Computed values

formula, symmetry, functional, result
Br8 Cs6 Pb1, R-3, HSE06, "calculated smallest direct band-gap energy E_g,dir 4.97 eV; calculated E_g^SOC 4.10 eV; calculated smallest same-k valence-to-conduction gap with SOC 4.13 eV"
In1 N4 P1 Zn2, Pmn2_1, GW (G0W0@r²SCAN), "calculated smallest direct band-gap energy E_g,dir 3.02 eV; renormalisation factor Z at the valence-band maximum 0.78; quasiparticle renormalization factor Z at the CBM 0.82; calculated E_g^SOC 2.98 eV; calculated smallest same-k valence-to-conduction gap with SOC 3.02 eV"
Cl6 Cr1 K2 Tl2, C2/m, HSE06, "calculated smallest direct band-gap energy E_g,dir 3.16 eV; calculated E_g^SOC 3.10 eV"
Be2 Cs1 F8 Zn1, R-3, HSE06, "calculated smallest direct band-gap energy E_g,dir 0.57 eV"
Ca3 N3 Rh1, Cmcm, HSE06, "calculated smallest direct band-gap energy E_g,dir 0.67 eV; calculated E_g^SOC 0.69 eV; calculated smallest same-k valence-to-conduction gap with SOC 0.69 eV"
C2 F4 I2, P2_1/c, HSE06, "calculated smallest direct band-gap energy E_g,dir 4.08 eV; calculated E_g^SOC 3.85 eV; calculated smallest same-k valence-to-conduction gap with SOC 3.90 eV"
Gd2H2I3Br, P3m1, HSE06, "calculated smallest direct band-gap energy E_g,dir 3.99 eV; calculated E_g^SOC 3.57 eV"
FeC2O4·2H2O, C2/c, r²SCAN+U+rVV10, "calculated smallest direct band-gap energy E_g,dir 2.10 eV"
BaLaSb2Te6, P21/c, HSE06, "calculated smallest direct band-gap energy E_g,dir 0.86 eV; calculated E_g^SOC 0.38 eV; calculated smallest same-k valence-to-conduction gap with SOC 0.79 eV"
Br6 V1 Zr1, P-31m, r²SCAN+U+rVV10, "calculated smallest direct band-gap energy E_g,dir 1.77 eV"
ordered PtSe1.5S0.5, P-3m1, HSE06, "calculated smallest direct band-gap energy E_g,dir 0.99 eV"
B3 H16 Li3 N2, P2_1, HSE06, "calculated smallest direct band-gap energy E_g,dir 7.69 eV; calculated E_g^SOC 7.57 eV"
Ag1 Sc1 Sn1 Te3, P2_1/m, HSE06, "calculated smallest direct band-gap energy E_g,dir 1.28 eV; calculated E_g^SOC 0.83 eV; calculated smallest same-k valence-to-conduction gap with SOC 1.15 eV"
Rb3TcCl7, Cm, r²SCAN+rVV10, "calculated smallest direct band-gap energy E_g,dir 2.12 eV"
H1 K2 Na1 Te1, P4/mmm, HSE06, "calculated smallest direct band-gap energy E_g,dir 3.24 eV; calculated E_g^SOC 2.30 eV; calculated smallest same-k valence-to-conduction gap with SOC 3.09 eV"
La2MoSiO8, P21/c, HSE06, "calculated smallest direct band-gap energy E_g,dir 4.16 eV; calculated E_g^SOC 4.14 eV"